First-principles data

Calculations on C4H20Cl6Ir2O6 (space group P-1) (+0.8% biaxial strain in the (001) plane) with r2SCAN+D3(BJ) yield a maximum first-shell H–neighbour separation r$_{max}$ of 1.090 Å and a strain perpendicular to the (001) plane of -0.822 %. Calculations on SnNbCl$_6$ (space group C2/m) with r2SCAN+rVV10 yield a magnitude of the spin contribution to the niobium magnetic moment in the presence of SOC of 0.64 Bohr magnetons and a total spin magnetic moment with spin-orbit coupling of 1.00 μB per formula unit. Calculations on Ag$_3$Mg$_2$P$_5$O$_{16}$ (space group P2/c) with r2SCAN shifted to the HSE06 gap yield a real part of the refractive index for E ∥ b at 589 nm of 1.63, a refractive index at 589 nm at 24° to the c axis of 1.64 and an index of refraction at 25° to the a-axis for a wavelength of 589 nm of 1.66. With DFT (PBEsol), we obtain for CsK$_2$InBr$_4$ (space group I4/mmm) (pressure: 4 GPa) an electron band mass of 0.36 m0. Calculations on Pb$_2$Ti$_3$O$_8$ (space group C2/m) with derived from perturbation theory for the dielectric response (r2SCAN) yield a maximum refractive index n over all polarization directions of 2.44 and a maximum principal value of the titanium Born effective charge tensor of 8.19 e. Calculations on P6422 TaSi2(10-11) on I41/a NbO2(101) with r2SCAN+rVV10 yield a minimum interfacial distance of 1.75 Å and a potential step due to the interface dipole of 0.91 eV. Calculations on Nb3C2 (space group P-3m1) with r2SCAN meta-GGA yield a formation enthalpy of -0.61 eV/atom. Calculations on CsRb2Ir3S6 (space group Cm) with DFT (PBEsol) yield a volume per atom of 21.1 A^3/atom. Calculations on PbC2O4·2H2O (space group Pnma) with r2SCAN+rVV10 yield an electron effective mass along a of 5.8 m0, an effective mass of electrons along the crystallographic c axis of 12 m0 and an electron effective mass along the b axis of 17 m0. With r2SCAN meta-GGA, we obtain for K$_2$Li$_2$SrP$_2$ (space group R$\bar{3}$m) ((0001)-plane biaxial strain: -3%, cell clamped out of plane) an average nearest-neighbor distance ⟨d$_{NN}$⟩ of 2.815 Å. Calculations on Ir2PtAl3 (space group P4/mmm) with r2SCAN meta-GGA yield a density of 13.24 g/cm³, an average nearest-neighbor distance ⟨d$_{NN}$⟩ of 2.608 Å, a lattice constant a of 2.909 Å, a cell parameter along the c axis of 9.788 Å and a ⟨d⟩ from the Ir site to its 8 NNs of 2.595 Å. With BLYP, we obtain for neutral V$_{\mathrm{Rh}}$ (site 4 of 4) in Ir$_2$Rh$_9$Pt (space group P4/mmm) (simulation box of 48 atoms) a N(E) within ~0.4 eV of E$_F$ of 1.334 states/eV per atom.